We ran PBEsol on VNi2Ru2Si3 (space group P-4m2) (remark: doubtful: the cell and its end members may not have kept one structure) and found that its formation energy referenced to the P4/mmm phases of VRu4Si3 and VNi4Si3 is 59.89 meV per atom.